Computed values

triclinic AgZn3InS5 [No. 1] by derived from AMSET without the carriers' screening of phonons (r²SCAN's bands fitted to HSE06's, with spin-orbit coupling), and from the phonons' Boltzmann equation (r²SCAN) => p-type zT_max at 900 K with κ_lat extrapolated from 300 K 0.385